Simulation summary

C3A (Ca3Al2O6) [I4/mmm, no. 139]
functional: HSE06 hybrid DFT
maximum directional lattice thermal conductivity κ_lat at T = 300 K with the HSE06 hybrid functional: 7.88 W m⁻¹ K⁻¹